Simulation summary

DFT-r2SCAN run on D023 HfAl3 finished: states at the Fermi level = 0.27 per eV per atom
DFT-r2SCAN run on Ca3Cu2Au9 (No. 71) finished: states at the Fermi level = 0.23 per eV per atom
DFT-r2SCAN run on Sr3Pt7Au2 (R-3m) finished: states at the Fermi level = 0.56 per eV per atom
DFT-r2SCAN run on La3Cu2Al4 (No. 12) finished: states at the Fermi level = 0.64 per eV per atom
DFT-r2SCAN run on La2NiCu2 (C2/m) finished: states at the Fermi level = 0.55 per eV per atom
DFT-r2SCAN run on Nb2Ru3Ir3 (No. 47) finished: states at the Fermi level = 0.80 per eV per atom
DFT-r2SCAN run on MnFeAlSi (No. 47) finished: states at the Fermi level = 0.32 per eV per atom
DFT-r2SCAN run on CrNi14Ga (No. 123) finished: states at the Fermi level = 0.94 per eV per atom
DFT-r2SCAN run on La4AgSn8 (No. 25) finished: states at the Fermi level = 0.43 per eV per atom
DFT-r2SCAN run on CaLaAgSn (No. 216) finished: states at the Fermi level = 0.33 per eV per atom
DFT-r2SCAN run on FeAgZn4 (No. 123) finished: states at the Fermi level = 0.29 per eV per atom
DFT-r2SCAN run on Sr2Au4Zn3In (No. 115) finished: states at the Fermi level = 0.40 per eV per atom
DFT-r2SCAN run on CaZn2 (Fd-3m) finished: states at the Fermi level = 0.51 per eV per atom
DFT-r2SCAN run on La4O2Se3 (No. 12) finished: states at the Fermi level = 0.36 per eV per atom
DFT-r2SCAN run on BaRhPdIn2 (No. 129) finished: states at the Fermi level = 0.57 per eV per atom
DFT-r2SCAN run on Pt2Si3 (Pnma) finished: states at the Fermi level = 0.19 per eV per atom
r²SCAN+rVV10 run on UZrSe4 (C2/m) finished: states at the Fermi level = 0.38 per eV per atom
DFT-r2SCAN run on MgRhAs (No. 189) finished: states at the Fermi level = 0.31 per eV per atom
DFT-r2SCAN run on ScRuIrSi (No. 216) finished: states at the Fermi level = 0.018 per eV per atom
DFT-r2SCAN run on Sc12Co5In (No. 71) finished: states at the Fermi level = 0.50 per eV per atom
r²SCAN+rVV10 run on Cs3CaIn2Br9 (No. 164) finished: states at the Fermi level = 0.016 per eV per atom
DFT-r2SCAN run on V6Mo5Pd (No. 71) finished: states at the Fermi level = 0.52 per eV per atom
r²SCAN+rVV10 run on Sr2Pd4SnBi3 (P-4m2) finished: states at the Fermi level = 0.49 per eV per atom
DFT-r2SCAN run on ErSi2 (No. 63) finished: states at the Fermi level = 0.41 per eV per atom